DFT results

crystal; space group; method; ideal switching field [MV/cm]
monoclinic NaMgScWO6; P2_1; a switching path (energies and Berry phases in r²SCAN); 55.5